Simulation summary

Co2GaGe in Fm-3m, +2.25% uniaxial strain along [111], other dimensions held by GGA-PBEsol → orbital magnetic moment of the most magnetic element 0.026 μB, energy difference ΔE with respect to the unstrained lattice 4.457 meV/atom, stress along the uniaxial loading direction (positive for tension) 5.289 GPa
MnFe3Co3Pt in P4mm by DFT-LDA (remark: not the ground state; doubtful) → orbital magnetic moment of the most magnetic element 0.081 μB, Hill-averaged Poisson ratio 0.227